With r2SCAN+rVV10, we obtain for the thallium bismuth sulfide TlBiS2 (#166) a unit cell volume (hexagonal axes) of 321.6 Å³ and a number of atoms in the cell of 12.
With r2SCAN, we obtain for Ga2SbP (I-42d) a volume of the conventional unit cell of 386.1 Å³, a number of formula units Z of 4 and a volume per atom of 24.13 Å³.
Calculations on CsAgWS4 (P21/m) with r2SCAN+rVV10 yield a cell volume (14 atoms) of 393.5 Å³.
Calculations on Ge2Sc2STe4 (#8) with r2SCAN yield a cell volume of 510.0 Å³ and a number of atoms in the cell of 18.
With r2SCAN, we obtain for the lanthanum rhodium palladium germanide LaRhPdGe2 (#129) a unit-cell volume of 189.9 Å³ and a number of atoms in the cell of 10.
Calculations on alpha-VIr (#65) with r2SCAN+SOC yield a unit cell volume of 108.5 Å³ and a number of atoms in the cell of 8.
With r2SCAN, we obtain for the indium carbide In8C (#51) a unit cell volume of 1777 Å³ and a number of formula units Z of 8.
Calculations on the lanthanum lutetium sulfide LaLu3S8 (#1) with r2SCAN+rVV10 yield a unit cell volume (12 atoms) of 270.8 Å³ and a volume per atom of 22.57 Å³.
Calculations on HfSi2N4 (R-3m) with r2SCAN yield a volume of the conventional unit cell (hexagonal axes) of 234.6 Å³ and a number of atoms in the cell of 21.
With r2SCAN, we obtain for the cesium gallium telluride CsGaTe2 (#5) a volume of the unit cell (Z = 4) of 769.4 Å³ and a volume per atom of 48.08 Å³.
Calculations on Zn2Ge2AsP3 (#5) with r2SCAN+rVV10 yield a cell volume of 325.0 Å³ and a number of formula units Z of 2.
With r2SCAN+rVV10, we obtain for the zirconium sulfide ZrS2 (#11) a conventional cell volume (12 atoms) of 236.6 Å³ and a volume per atom of 19.72 Å³.
Calculations on the mercury cadmium gold telluride Hg7Cd24AuTe32 (#215) with r2SCAN+rVV10 yield a volume of the conventional unit cell of 2205 Å³ and a number of atoms in the cell of 64.
Calculations on CaTi5O11 (Pnma) with r2SCAN yield a cell volume V (Z = 4) of 807.2 Å³.
Calculations on W (Fm-3m) with EAM (force field) yield a volume of the conventional unit cell of 54.55 Å³ and a number of atoms in the cell of 4.
Calculations on the lead niobium zirconium oxide Pb3Nb2ZrO9 (#164) with GAM yield a volume of the conventional unit cell of 213.1 Å³ and a number of formula units Z of 1.
With r2SCAN, we obtain for Rh2Al3 intermetallic (#164) a unit-cell volume (5 atoms) of 76.30 Å³.
Calculations on the niobium telluride Nb5Te2 (#139) with r2SCAN+D3(BJ) yield a unit cell volume of 291.7 Å³ and a number of atoms in the cell of 14.
Calculations on Al2PAs (#160) with PBE+D3(BJ) yield a unit-cell volume (hexagonal axes) of 258.3 Å³ and a number of atoms in the cell of 12.
Calculations on the thallium indium aluminum chloride TlInAl2Cl8 (#148) with r2SCAN+rVV10 yield a volume of the conventional unit cell (hexagonal axes) of 1014 Å³ and a number of atoms in the cell of 36.
With PBEsol, we obtain for the zinc telluride ZnTe a unit cell volume (Z = 4) of 223.1 Å³ and a volume per atom of 27.88 Å³.
Calculations on ZrNH (#189) with r2SCAN yield a volume of the conventional unit cell of 81.72 Å³, a number of formula units Z of 3 and a volume per atom of 9.080 Å³.
With r2SCAN, we obtain for ceria (CeO2) a unit cell volume (Z = 4) of 161.4 Å³.
With r2SCAN+U, we obtain for Li2Cu6Ti3GeO12 (#2) a cell volume V (48 atoms) of 528.0 Å³ and a volume per atom of 11.00 Å³.
Calculations on BaAuO2 (C2/m) with PBEsol yield a volume of the conventional unit cell (Z = 4) of 281.3 Å³ and a volume per atom of 17.58 Å³.
Calculations on BaMgGe (P213) with SevenNet-l3i5 (machine-learned potential) yield a volume of the unit cell of 416.4 Å³ and a number of atoms in the cell of 12.
Calculations on ScTaPd6 intermetallic (#123) with PET-OMat-S (machine-learned potential) yield a volume of the unit cell of 126.2 Å³, a number of formula units Z of 1 and a volume per atom of 15.78 Å³.
Calculations on Al2B3N2P3 (Cm) with MACE-MPA-0 (machine-learned potential) yield a volume of the unit cell of 246.8 Å³ and a number of atoms in the cell of 20.
Calculations on the gold lead phosphide Au3Pb2P2 (#166) with r2SCAN yield a cell volume V (hexagonal axes) of 499.6 Å³, a number of atoms in the cell of 21 and a volume per atom of 23.79 Å³.
With LDA, we obtain for 3R-CuAlO2 a unit cell volume (hexagonal axes, Z = 3) of 115.0 Å³.
Calculations on the potassium tantalum oxide KTaO3 (#221) with r2SCAN yield a cell volume of 63.80 Å³ and a number of atoms in the cell of 5.
With r2SCAN, we obtain for the lithium titanium nitride Li2TiN2 (#51) a cell volume (Z = 2) of 106.1 Å³.